Computed values

Task: estimate the r²SCAN+rVV10 result for cadmium diarsenide [#98].
Answer: unit cell volume (Z = 4) 298.8 Å³

Q: What does DFT-r2SCAN give for Sr4AuHg3 [Pmm2]?
A: The unit cell volume is 259.8 Å³ and the number of atoms in the cell is 8.

Q: What does r²SCAN+rVV10 give for V3Te4 [#12]?
A: The unit cell volume (14 atoms) is 334.0 Å³ and the volume per atom is 23.86 Å³.

Q: What does r²SCAN+rVV10 give for C6H6F4N4O8 [#14]?
A: The cell volume V (56 atoms) is 547.1 Å³.

Q: What does rVV10 give for Sr2TiRuO6 [#123]?
A: The cell volume (10 atoms) is 123.8 Å³ and the volume per atom is 12.38 Å³.

Q: What does rigid-ion Morse (force field) give for Sr2TiZrO6 [#123]?
A: The volume of the conventional unit cell is 132.1 Å³ and the number of atoms in the cell is 10.

Task: estimate the DFT-r2SCAN result for AgAuCdO2 [#15].
Answer: unit cell volume (Z = 4) 357.3 Å³ and volume per atom 17.87 Å³

Task: estimate the DFT-PBEsol result for Sr2CoPd3Ge4 [#115].
Answer: cell volume 187.5 Å³ and number of formula units Z 1

Q: What does DFT-HSE06 give for NbRe3 [#131]?
A: The cell volume V (Z = 2) is 122.7 Å³.

Task: estimate the DFT-r2SCAN result for YHf3N5 [#63].
Answer: cell volume (Z = 4) 451.4 Å³ and volume per atom 12.54 Å³

Q: What does r²SCAN+rVV10 give for Au2O(CO3) [#2]?
A: The unit-cell volume (14 atoms) is 191.9 Å³ and the volume per atom is 13.71 Å³.

Task: estimate the DFT-PBEsol result for barium magnesium fluoride [#63].
Answer: cell volume V 341.2 Å³ and number of atoms in the cell 24

Q: What does r²SCAN+rVV10 give for As2STe2 [#166]?
A: The unit cell volume (hexagonal axes) is 385.3 Å³ and the number of formula units Z is 3.

Q: What does r²SCAN+rVV10 give for selenium [#152]?
A: The conventional cell volume (3 atoms) is 80.71 Å³ and the volume per atom is 26.90 Å³.

Task: estimate the r²SCAN+U result for Ba3VO5 [#130].
Answer: cell volume V (36 atoms) 633.6 Å³

Task: estimate the DFT-PBEsol result for TlBiO3 [#221].
Answer: unit cell volume (5 atoms) 76.49 Å³

Task: estimate the vdW-DF2 result for Ga4SbAs3 [P-43m].
Answer: cell volume 226.2 Å³ and number of formula units Z 1

Q: What does SevenNet-0 (machine-learned potential) give for AlTaCSi [#160] (remark: doubtful: it relaxed to a cell whose proportions differ from the given one's by over 8%)?
A: The unit cell volume (hexagonal axes, 12 atoms) is 161.3 Å³.

Task: estimate the DFT-PBE result for AgPt [#123].
Answer: conventional cell volume (Z = 1) 33.20 Å³

Task: estimate the DFT (LDA) result for ruthenium diselenide [#136].
Answer: unit-cell volume (Z = 2) 116.3 Å³

Q: What does r²SCAN+rVV10 give for yttrium oxyselenide [#139]?
A: The cell volume is 174.2 Å³ and the number of atoms in the cell is 10.

Task: estimate the DFT-r2SCAN result for chalcopyrite cadmium germanium phosphide [#122].
Answer: cell volume 359.4 Å³ and number of atoms in the cell 16

Task: estimate the DFT-PBEsol result for cubic barium fluoride [#225].
Answer: cell volume V (12 atoms) 231.1 Å³

Q: What does DFT-PBEsol give for LuScIn2 [#123]?
A: The conventional cell volume (4 atoms) is 90.82 Å³ and the volume per atom is 22.71 Å³.